| Formula | Symmetry | Method | Remark | Result |
|---|---|---|---|---|
| Ac3PaP2N8 | P-3m1, No. 164 | r2SCAN | - | unit cell volume (14 atoms) 209.4 Å³ |
| Ga2NAs | P3m1, No. 156 | rSCAN | doubtful: the cell isn't fully relaxed | unit cell volume 133.4 Å³; number of atoms in the cell 8 |
| Co2Pd3Ni4 | C2/m, No. 12 | PET-OMat-S (machine-learned potential) | - | unit cell volume 223.7 Å³; number of formula units Z 2; volume per atom 12.43 Å³ |
| KTi2CP | P4mm, No. 99 | PET-OMAD-S (machine-learned potential) | - | unit cell volume (Z = 1) 107.6 Å³ |
| NbSb5O6 | I4/mmm, No. 139 | PBE | - | unit cell volume 421.4 Å³; number of atoms in the cell 24; volume per atom 17.56 Å³ |
| 9R-BaRuO3 | R-3m | PBEsol | - | unit cell volume (hexagonal axes) 603.3 Å³; number of atoms in the cell 45; volume per atom 13.41 Å³ |
| ZrSe3 | P21/m | rev-vdW-DF2 | - | unit cell volume (Z = 2) 190.8 Å³ |
| Sc3YIn2Al3N9 | P31m | PBEsol | - | unit cell volume (18 atoms) 195.8 Å³; volume per atom 10.88 Å³ |
| tetragonal LaBiOS2 | - | HSE06+D3 | - | unit cell volume (Z = 2) 218.4 Å³; volume per atom 21.84 Å³ |
| MoSeTe | P63mc, No. 186 | PBE+D3(BJ) | - | unit cell volume (6 atoms) 130.1 Å³ |
| FrAu3S2 | P-3m1, No. 164 | r2SCAN+SOC | - | unit cell volume 184.0 Å³; number of atoms in the cell 6 |
| AgLaPt2Al2 | P-3m1, No. 164 | r2SCAN | - | unit cell volume 116.0 Å³; number of formula units Z 1 |
| Nb2GaB | Cm, No. 8 | r2SCAN | - | unit cell volume 121.2 Å³; number of formula units Z 2 |
| CaCdAsH | P63mc, No. 186 | r2SCAN+D3(BJ) | - | unit cell volume (8 atoms) 158.2 Å³ |
| Y5AgSe8 | I-4 | SCAN0 | - | unit cell volume 656.2 Å³; number of atoms in the cell 28 |
| Fr2LiCmBr6 | Fm-3m, No. 225 | r2SCAN+rVV10 | - | unit cell volume (40 atoms) 1373 Å³ |
| TiTaPt2Cu4 | Pmm2, No. 25 | EAM (force field) | - | unit cell volume 107.7 Å³; number of formula units Z 1 |
| rhodium orthovanadate | Cc, No. 9 | r2SCAN | - | unit cell volume 247.9 Å³; number of atoms in the cell 24 |
| ZrCu2Si2 | I4/mmm, No. 139 | r2SCAN | - | unit cell volume (Z = 2) 142.5 Å³; volume per atom 14.25 Å³ |
| PbSnS2 | R-3m, No. 166 | LDA | - | unit cell volume (hexagonal axes, Z = 3) 286.4 Å³; volume per atom 23.87 Å³ |
| GaHg | P213 | PET-OMAD-S (machine-learned potential) | - | unit cell volume 171.3 Å³; number of atoms in the cell 8 |
| montroydite (HgO) | Pnma | rev-vdW-DF2 | - | unit cell volume 133.3 Å³; number of atoms in the cell 8 |
| rock-salt neptunium mononitride | - | HSE06 | doubtful | unit cell volume (8 atoms) 120.3 Å³ |
| ZnN6 | P21/c, No. 14 | CHGNet 0.3.0+D3(BJ) (machine-learned potential) | - | unit cell volume 357.1 Å³; number of atoms in the cell 28; volume per atom 12.75 Å³ |